The V_S defect in Mg2HgS3 (space group Fdd2, no. 43) (Wyckoff site 16b, x = 0.01, y = 0.08, z = 0.88, growth conditions minimizing the defect formation energy) was studied in r2SCAN with HSE06 band edges (remark: further charges may be stable), where its formation energy with Fermi level at valence band top (charge +2) equals -0.85 eV, its formation energy with Fermi level at valence band top (charge +1) equals 1.04 eV, its formation energy with Fermi level at valence band top (charge 0) equals 1.84 eV, its formation energy with Fermi level at valence band top (charge -1) equals 4.50 eV and its formation energy with Fermi level at valence band top (charge -2) equals 7.00 eV.
Within r2SCAN with HSE06 band edges, the Al_Be defect in BeSiAsP (space group I212121, no. 24) (at the allowed chemical potentials that minimize its formation energy) is found to have a formation energy with Fermi level at valence band top (charge +1) of -0.40 eV and a formation energy with Fermi level at valence band top (charge 0) of 1.08 eV.
The F_Se defect in CdInPSe (space group R3m, no. 160) (at the allowed chemical potentials that minimize its formation energy) was studied in r2SCAN+rVV10 with HSE06 band edges (remark: further charges may be stable), where its formation energy with Fermi level at valence band top (charge +1) equals 0.01 eV and its formation energy with Fermi level at valence band top (charge -1) equals 2.70 eV.
The Si_i defect in C-type scandium oxide (at the allowed chemical potentials that minimize its formation energy) was studied in r2SCAN with HSE06 band edges, where its formation energy with Fermi level at valence band top (charge +4) equals -9.89 eV, its formation energy with Fermi level at valence band top (charge +3) equals -5.49 eV, its formation energy with Fermi level at valence band top (charge 0) equals 6.07 eV and its formation energy with Fermi level at valence band top (charge -1) equals 10.99 eV.
Within r2SCAN with HSE06 band edges, the N_O defect in ordered Ga0.25Al1.75O3 (space group R-3, no. 148) (18f position, fractional coordinates 0.0, 0.16, 0.25, synthesis conditions most favouring the defect) is found to have a formation energy with Fermi level at valence band top (charge +3) of -0.20 eV, a formation energy with Fermi level at valence band top (charge +1) of 1.83 eV, a formation energy with Fermi level at valence band top (charge 0) of 3.10 eV and a formation energy with Fermi level at valence band top (charge -1) of 6.10 eV.
The V_Ba defect in Ba4PtTi2O10 (space group Cmce, no. 64) (8f position, fractional coordinates 0, 0.23, 0.1, synthesis conditions most favouring the defect) was studied in r2SCAN with HSE06 band edges (remark: further charges may be stable), where its formation energy with Fermi level at valence band top (charge -1) equals 3.59 eV and its formation energy with Fermi level at valence band top (charge -2) equals 4.50 eV.
Within r2SCAN with HSE06 band edges, Tm vacancy in Ba2TmNbO6 (space group Fm-3m) (in the growth that favours it most) is found to have a formation energy with Fermi level at valence band top (charge 0) of 4.03 eV, a formation energy with Fermi level at valence band top (charge -1) of 6.02 eV and a formation energy with Fermi level at valence band top (charge -3) of 7.68 eV.
The La_Ba defect in BaSi6ON8 (space group Imm2, no. 44) (at the allowed chemical potentials that minimize its formation energy) was studied in r2SCAN with HSE06 band edges (remark: further charges may be stable), where its formation energy with Fermi level at valence band top (charge +1) equals -2.08 eV.
The N_O defect in PdSe2O5 (space group C2/c, no. 15) (Wyckoff position 8f (0.13, 0.23, 0.51), chemical potentials set by the host's decomposition products) was studied in r2SCAN+rVV10 with HSE06 band edges, where its formation energy with Fermi level at valence band top (charge +1) equals 4.52 eV, its formation energy with Fermi level at valence band top (charge 0) equals 3.56 eV and its formation energy with Fermi level at valence band top (charge -1) equals 5.08 eV.
Within r2SCAN+rVV10 with HSE06 band edges, Ti on Al's site in AlSb (space group F-43m) (in the growth that favours it most) is found to have a formation energy with Fermi level at valence band top (charge +1) of 1.24 eV, a formation energy with Fermi level at valence band top (charge 0) of 1.69 eV and a formation energy with Fermi level at valence band top (charge -1) of 2.73 eV.
The Au_i defect in wurtzite gallium nitride (space group P63mc, no. 186) (at the allowed chemical potentials that minimize its formation energy) was studied in r2SCAN with HSE06 band edges (remark: further charges may be stable), where its formation energy with Fermi level at valence band top (charge +1) equals 5.93 eV and its formation energy with Fermi level at valence band top (charge -1) equals 12.65 eV.
Within r2SCAN+rVV10 with HSE06 band edges, interstitial H in ZrOTe (space group P4/nmm) (in the growth that favours it most) is found to have a formation energy with Fermi level at valence band top (charge +1) of 1.18 eV and a formation energy with Fermi level at valence band top (charge -1) of 1.95 eV.
The Al_Zn defect in ordered Mg0.125Zn0.875O (space group Cm, no. 8) (lattice site 2a (0.58 0 0.67), growth environment most favourable for its incorporation) was studied in r2SCAN with HSE06 band edges (remark: further charges may be stable), where its formation energy with Fermi level at valence band top (charge +1) equals -2.43 eV.
The N_W defect in ScWN3 (space group R3c, no. 161) (in equilibrium with the host's decomposition products) was studied in r2SCAN with HSE06 band edges, where its formation energy with Fermi level at valence band top (charge +3) equals 0.33 eV, its formation energy with Fermi level at valence band top (charge 0) equals 5.52 eV and its formation energy with Fermi level at valence band top (charge -1) equals 6.30 eV.
Within r2SCAN with HSE06 band edges, the Al_Sn defect in zinc hexafluorostannate (space group R-3, no. 148) (at the allowed chemical potentials that minimize its formation energy) (remark: further charges may be stable) is found to have a formation energy with Fermi level at valence band top (charge -1) of 3.62 eV.
Within r2SCAN with HSE06 band edges, the V_Cu defect in BaCu2GeS4 (space group P3121, no. 152) (at the allowed chemical potentials that minimize its formation energy) is found to have a formation energy with Fermi level at valence band top (charge 0) of 1.18 eV and a formation energy with Fermi level at valence band top (charge -1) of 1.28 eV.
Within r2SCAN with HSE06 band edges, the H_i defect in BaCuSeF (space group P4/nmm, no. 129) (at the allowed chemical potentials that minimize its formation energy) is found to have a formation energy with Fermi level at valence band top (charge +1) of 1.19 eV, a formation energy with Fermi level at valence band top (charge 0) of 2.16 eV and a formation energy with Fermi level at valence band top (charge -1) of 3.50 eV.
Interstitial Dy in DyNbO4 (space group I41/a) (in the growth that favours it most) was studied in r2SCAN with HSE06 band edges, where its formation energy with Fermi level at valence band top (charge +3) equals -5.62 eV and its formation energy with Fermi level at valence band top (charge +2) equals -2.26 eV.
Within r2SCAN with HSE06 band edges, the F_O defect in LaSb5O12 (space group R-3m, no. 166) (Wyckoff position 18h (0.12, 0.88, 0.13), at the chemical potential limit most favourable to the defect) is found to have a formation energy with Fermi level at valence band top (charge +1) of -1.69 eV, a formation energy with Fermi level at valence band top (charge 0) of 2.15 eV and a formation energy with Fermi level at valence band top (charge -1) of 5.41 eV.
O vacancy in NaCaSiO3(OH) (space group P21) (site 2a at 0.29 0.69 0.29, in the growth that favours it most) was studied in r2SCAN with HSE06 band edges (remark: further charges may be stable), where its formation energy with Fermi level at valence band top (charge +2) equals -1.84 eV, its formation energy with Fermi level at valence band top (charge +1) equals 0.89 eV and its formation energy with Fermi level at valence band top (charge 0) equals 2.47 eV.
Within r2SCAN+rVV10 with HSE06 band edges, Cs vacancy in CsCdBr3 (space group P63/mmc) (in the growth that favours it most) (remark: further charges may be stable) is found to have a formation energy with Fermi level at valence band top (charge +1) of 1.79 eV, a formation energy with Fermi level at valence band top (charge 0) of 2.11 eV and a formation energy with Fermi level at valence band top (charge -1) of 2.96 eV.
The V_O defect in NaW2O5(AsO4) (space group P212121, no. 19) (lattice site 4a (0.1 0.75 0.2), growth environment most favourable for its incorporation) was studied in r2SCAN with HSE06 band edges (remark: further charges may be stable), where its formation energy with Fermi level at valence band top (charge +2) equals -3.58 eV and its formation energy with Fermi level at valence band top (charge 0) equals 1.17 eV.
Within r2SCAN with HSE06 band edges, N on O's site in Y4Al2O9 (space group P21/c) (site 4e at 0.43 0.24 0.62, in the growth that favours it most) is found to have a formation energy with Fermi level at valence band top (charge +3) of -1.87 eV, a formation energy with Fermi level at valence band top (charge 0) of 2.55 eV and a formation energy with Fermi level at valence band top (charge -1) of 4.96 eV.
The Mg_In defect in indium tellurate (space group P321, no. 150) (3f site at (0.71, 0, 0.5), at the chemical potential limit giving the lowest defect formation energy) was studied in r2SCAN with HSE06 band edges (remark: further charges may be stable), where its formation energy with Fermi level at valence band top (charge +1) equals 2.18 eV, its formation energy with Fermi level at valence band top (charge 0) equals 1.57 eV and its formation energy with Fermi level at valence band top (charge -1) equals 2.86 eV.
Within r2SCAN with HSE06 band edges, the Zn_Cu defect in Ca2CuZn2P3 (space group P63/mmc, no. 194) (at the allowed chemical potentials that minimize its formation energy) is found to have a formation energy with Fermi level at valence band top (charge +1) of 0.14 eV and a formation energy with Fermi level at valence band top (charge 0) of 0.90 eV.
Mg on Ho's site in Ba2Ho(BO3)2Cl (space group P21/m) (in the growth that favours it most) was studied in r2SCAN with HSE06 band edges (remark: further charges may be stable), where its formation energy with Fermi level at valence band top (charge 0) equals 1.54 eV and its formation energy with Fermi level at valence band top (charge -1) equals 3.03 eV.
The V_Er defect in CsErZnSe3 (space group Cmcm, no. 63) (at the allowed chemical potentials that minimize its formation energy) was studied in r2SCAN+rVV10 with HSE06 band edges (remark: further charges may be stable), where its formation energy with Fermi level at valence band top (charge +3) equals 2.18 eV, its formation energy with Fermi level at valence band top (charge +2) equals 1.82 eV, its formation energy with Fermi level at valence band top (charge +1) equals 1.67 eV, its formation energy with Fermi level at valence band top (charge 0) equals 2.41 eV, its formation energy with Fermi level at valence band top (charge -1) equals 3.11 eV and its formation energy with Fermi level at valence band top (charge -2) equals 4.12 eV.
The Ba_K defect in K2LiAlH6 (space group R-3m, no. 166) (equilibrated with the material's decomposition phases, lattice site 6c (0, 0, 0.13)) was studied in r2SCAN with HSE06 band edges, where its formation energy with Fermi level at valence band top (charge +1) equals -2.06 eV and its formation energy with Fermi level at valence band top (charge 0) equals 1.53 eV.
Within r2SCAN+rVV10 with HSE06 band edges, interstitial Te in Cd3BeTe4 (space group I-42m) (in the growth that favours it most) is found to have a formation energy with Fermi level at valence band top (charge +2) of 1.75 eV, a formation energy with Fermi level at valence band top (charge +1) of 1.48 eV, a formation energy with Fermi level at valence band top (charge 0) of 1.80 eV, a formation energy with Fermi level at valence band top (charge -1) of 4.23 eV and a formation energy with Fermi level at valence band top (charge -2) of 6.17 eV.
The Ni_Zn defect in Cu2ZnSiTeS3 (space group Cm, no. 8) (at the allowed chemical potentials that minimize its formation energy) was studied in r2SCAN with HSE06 band edges (remark: further charges may be stable), where its formation energy with Fermi level at valence band top (charge 0) equals 0.77 eV, its formation energy with Fermi level at valence band top (charge -1) equals 1.75 eV and its formation energy with Fermi level at valence band top (charge -2) equals 3.88 eV.
Within r2SCAN+rVV10 with HSE06 band edges, F on Te's site in ScInTe3 (space group Cmc21) (site 4a at 0 0.4 0.69, in the growth that favours it most) is found to have a formation energy with Fermi level at valence band top (charge +1) of 1.21 eV, a formation energy with Fermi level at valence band top (charge 0) of 1.41 eV and a formation energy with Fermi level at valence band top (charge -1) of 1.88 eV.
The V_Si defect in SrY2Si3O10 (space group P-1, no. 2) (Wyckoff position 2i (0.17, 0.23, 0.04), at the chemical potential limit that most favours the defect) was studied in r2SCAN with HSE06 band edges (remark: further charges may be stable), where its formation energy with Fermi level at valence band top (charge -2) equals 10.44 eV and its formation energy with Fermi level at valence band top (charge -4) equals 17.72 eV.